* Fm-3m K2O(111) on Fm-3m Li2Te(111), fit 2: r2SCAN+rVV10 with HSE06 band edges valence band offset ΔE_v (positive if lower in the substrate) 0.467 eV, conduction band offset ΔE_c (positive if lower in the substrate) 0.763 eV
* scandium(III) selenide (001) on thallium iodide (001): r2SCAN+rVV10 with HSE06 band edges valence band offset ΔE_v (positive if lower in the substrate) 0.714 eV
* CaGeN2 (110) on calcium peroxide (001): r2SCAN+rVV10 with HSE06 band edges valence band offset ΔE_v (positive if lower in the substrate) 1.64 eV
* copper tantalum telluride (110) on titanium nickel tin (110): r2SCAN+rVV10 with HSE06 band edges valence band offset ΔE_v (positive if lower in the substrate) -0.208 eV, conduction band offset ΔE_c (positive if lower in the substrate) 0.830 eV
* RbErO2 (0001) on Ca3GeO (110): r2SCAN+rVV10 with HSE06 band edges (remark: 4f levels left out) valence band offset ΔE_v (positive if lower in the substrate) -0.69 eV, conduction band offset ΔE_c (positive if lower in the substrate) 3.79 eV
* Fdd2 Sr3P4(100) on Fd-3m Ge(100), fit 2: r2SCAN+rVV10 with HSE06 band edges valence band offset ΔE_v (positive if lower in the substrate) -0.558 eV, conduction band offset ΔE_c (positive if lower in the substrate) 0.271 eV
* I4/mmm Ba2ZnN2(001) on Fd-3m Si(110), fit 2: r2SCAN+rVV10 with HSE06 band edges valence band offset ΔE_v (positive if lower in the substrate) 0.263 eV, conduction band offset ΔE_c (positive if lower in the substrate) 0.331 eV
* boron arsenide (110) on Ag2BaGeS4 (001), coincidence cell 2: r2SCAN+rVV10 with HSE06 band edges valence band offset ΔE_v (positive if lower in the substrate) 1.14 eV, conduction band offset ΔE_c (positive if lower in the substrate) 1.27 eV
* Ia-3 Sc2O3(110) on F-43m AlP(110): r2SCAN+rVV10 with HSE06 band edges valence band offset ΔE_v (positive if lower in the substrate) -2.21 eV, conduction band offset ΔE_c (positive if lower in the substrate) 1.21 eV
* NaMgAs (101) on orthorhombic cesium lead bromide (010): r2SCAN+rVV10 with HSE06 band edges valence band offset ΔE_v (positive if lower in the substrate) 0.998 eV, conduction band offset ΔE_c (positive if lower in the substrate) 1.09 eV
* P-3m1 MgI2(0001) on R-3 CaSnO3(0001): r2SCAN+rVV10 with HSE06 band edges valence band offset ΔE_v (positive if lower in the substrate) -1.04 eV, conduction band offset ΔE_c (positive if lower in the substrate) -1.71 eV
* Pnnm RuSb2(101) on P42/mnm FeF2(110): r2SCAN+rVV10 with HSE06 band edges valence band offset ΔE_v (positive if lower in the substrate) 1.37 eV, conduction band offset ΔE_c (positive if lower in the substrate) -1.82 eV
* beryllium selenide (110) on rhombohedral lanthanum aluminate (01-12), coincidence cell 3: r2SCAN+rVV10 with HSE06 band edges valence band offset ΔE_v (positive if lower in the substrate) 0.912 eV, conduction band offset ΔE_c (positive if lower in the substrate) -0.996 eV
* hexagonal boron nitride (0001) on lithium oxide (111): r2SCAN+rVV10 with HSE06 band edges valence band offset ΔE_v (positive if lower in the substrate) -1.47 eV, conduction band offset ΔE_c (positive if lower in the substrate) -2.62 eV
* silicon (111) on potassium hexachloropalladate(IV) (111): r2SCAN+rVV10 with HSE06 band edges valence band offset ΔE_v (positive if lower in the substrate) 0.80 eV
* P63/mmc InGaO3(11-20) on Pm-3m SrTiO3(110): r2SCAN+rVV10 with HSE06 band edges valence band offset ΔE_v (positive if lower in the substrate) -0.69 eV, conduction band offset ΔE_c (positive if lower in the substrate) -0.73 eV
* Cmcm Sr2Ta2O7(010) on I-42d AgGaS2(101): r2SCAN+rVV10 with HSE06 band edges valence band offset ΔE_v (positive if lower in the substrate) -1.52 eV, conduction band offset ΔE_c (positive if lower in the substrate) 0.571 eV
* iron diarsenide (001) on Ba2Bi2O5 (100): r2SCAN+rVV10 with HSE06 band edges valence band offset ΔE_v (positive if lower in the substrate) 1.45 eV, conduction band offset ΔE_c (positive if lower in the substrate) 0.05 eV
* Pm-3m PbTiO3(110) on Pnma SrY2O4(001): r2SCAN+rVV10 with HSE06 band edges valence band offset ΔE_v (positive if lower in the substrate) 1.00 eV, conduction band offset ΔE_c (positive if lower in the substrate) -1.59 eV
* Si3Ge (210) [diamond structure (310)] on copper aluminum ditelluride (001): r2SCAN+rVV10 with HSE06 band edges valence band offset ΔE_v (positive if lower in the substrate) 0.167 eV, conduction band offset ΔE_c (positive if lower in the substrate) -1.12 eV
* magnesium germanide (110) on indium fluoride (01-12): r2SCAN+rVV10 with HSE06 band edges valence band offset ΔE_v (positive if lower in the substrate) 6.18 eV, conduction band offset ΔE_c (positive if lower in the substrate) 0.16 eV
* GeAsSe (001) on Bi12GeO20 (100): r2SCAN+rVV10 with HSE06 band edges valence band offset ΔE_v (positive if lower in the substrate) 0.394 eV, conduction band offset ΔE_c (positive if lower in the substrate) -0.699 eV
* lanthanum hafnate (110) on potassium selenide (110): r2SCAN+rVV10 with HSE06 band edges valence band offset ΔE_v (positive if lower in the substrate) -2.28 eV, conduction band offset ΔE_c (positive if lower in the substrate) 0.665 eV
* R-3m CuAlO2(01-12) on P42/mnm TiO2(100), fit 2: r2SCAN+rVV10 with HSE06 band edges valence band offset ΔE_v (positive if lower in the substrate) 2.01 eV, conduction band offset ΔE_c (positive if lower in the substrate) 2.13 eV